BaHfAs2O8 [P-3], Ge substituting for As, 1 in 6; PBEsol; cell spin magnetic moment: 1 μ_B; maximum site-projected spin moment: 0.408 μ_B
hafnium aluminum nitride Hf5Al2N3 [R-3m, no. 166], Co at the Al position (Co_Al), 1-in-8 replacement; HSE06; cell spin magnetic moment: 2.743 μ_B; maximum site-projected spin moment: 2.443 μ_B
Hf2WIrO8 [Cmmm], neutral B interstitial, 24-atom cell; r2SCANh (remark: doubtful); cell spin magnetic moment: 1 μ_B; maximum site-projected spin moment: 0.233 μ_B
strontium calcium oxide SrCa5O6 [C2/m, no. 12], Bi at the Ca position (Bi_Ca) (site 1 of 3), 1-in-15 replacement; MS1; cell spin magnetic moment: 1 μ_B; maximum site-projected spin moment: 0.297 μ_B
cesium lithium yttrium iodide Cs2LiYI6 [Fm-3m, no. 225], neutral Y on the Li site (Y_Li), supercell size: 40 atoms; mTASK; cell spin magnetic moment: 2 μ_B; maximum site-projected spin moment: 0.701 μ_B
Zn3Al2Se6 [R3], Bi substituting for Se (site 1 of 4), 1 in 24; HSE06; cell spin magnetic moment: 1 μ_B; maximum site-projected spin moment: 0.236 μ_B
calcium cadmium iodide Ca2CdI6 [C2/m, no. 12], neutral I monovacancy (V_I) (next to 2 Ca and 1 Cd), supercell size: 27 atoms; TASK; cell spin magnetic moment: 1 μ_B; maximum site-projected spin moment: 0.273 μ_B
strontium lanthanum zirconium oxide SrLa2ZrO6 [R3, no. 146], neutral La monovacancy (V_La) (site 1 of 2), supercell size: 70 atoms; r2SCAN; cell spin magnetic moment: 3 μ_B; maximum site-projected spin moment: 0.588 μ_B
Nb-Cr-Ni compound NbCrNi14 [P4/mmm, no. 123], Zn at the Ni position (Zn_Ni) (site 1 of 5), 1-in-28 replacement; PBEsol (remark: doubtful); cell spin magnetic moment: 6.238 μ_B
AlSeO4F [P-1, no. 2], neutral F monovacancy (V_F), supercell size: 28 atoms; HSE06; cell spin magnetic moment: 1 μ_B
β-Si3N4 [P63/m], Pd substituting for Si, 1 in 18; mBJ; cell spin magnetic moment: 2 μ_B; maximum site-projected spin moment: 0.809 μ_B
Cu3N [Pm-3m], W substituting for Cu, 1 in 24; LDA (remark: doubtful: the moment doesn't fit the electron count, so bands are partly filled on this k-mesh); cell spin magnetic moment: 1.407 μ_B; maximum site-projected spin moment: 0.838 μ_B
B4PAsSb2 [I-42m, no. 121], neutral Sb monovacancy (V_Sb), supercell size: 32 atoms; r2SCAN; cell spin magnetic moment: 0.999 μ_B; maximum site-projected spin moment: 0.109 μ_B
SrCaPt [F-43m], neutral Pt vacancy, 48-atom cell; r2SCAN (remark: doubtful: the moment doesn't fit the electron count, so bands are partly filled on this k-mesh); cell spin magnetic moment: 1.25 μ_B; maximum site-projected spin moment: 0.033 μ_B
Sr2CuP2O8 [C2/m, no. 12], neutral O monovacancy (V_O) (site 1 of 3), supercell size: 26 atoms; PBEsol (remark: not the ground state); cell spin magnetic moment: 2 μ_B; maximum site-projected spin moment: 0.548 μ_B
monoclinic wolframite ScNbO4, Te at the Nb position (Te_Nb), 1-in-4 replacement; LAK; cell spin magnetic moment: 1 μ_B; maximum site-projected spin moment: 0.196 μ_B